First-principles data

Task: estimate the r2SCAN result for CoP2 (P21/c).
Answer: volume of the unit cell (Z = 4) 155.2 Å³

Task: estimate the LDA result for CdMg₆Se₂Te₅ (R3m, rhombohedral).
Answer: volume of the unit cell (hexagonal axes) 1303 Å³, number of formula units Z 3 and volume per atom 31.02 Å³

Task: estimate the PBE+D3 result for body-centered cubic magnesium.
Answer: volume of the unit cell (2 atoms) 46.01 Å³ and volume per atom 23.01 Å³

Task: estimate the r²SCAN+D3(BJ) result for LaTlI (lanthanum thallium iodide) (P-3m1, trigonal).
Answer: volume of the unit cell (Z = 2) 222.4 Å³ and volume per atom 37.07 Å³

Q: What does r²SCAN+rVV10 give for Cs₂AgSbCl₆ (cesium silver antimony chloride) (P4/mmm, tetragonal)?
A: The volume of the unit cell is 300.5 Å³ and the number of atoms in the cell is 10.

Task: estimate the r2SCAN result for MgZr₂N₃ (magnesium zirconium nitride) (Pnma, orthorhombic).
Answer: volume of the unit cell 277.7 Å³ and number of atoms in the cell 24

Task: estimate the MACE-MPA-0 (machine-learned potential) result for Hf₂TaV₃C₄ (hafnium tantalum vanadium carbide) (P-3m1, trigonal).
Answer: volume of the unit cell 127.0 Å³ and number of formula units Z 1

Q: What does PBEsol give for YAuCuSi₂ (yttrium gold copper silicide) (I-4m2, tetragonal)?
A: The volume of the unit cell is 166.0 Å³ and the number of formula units Z is 2.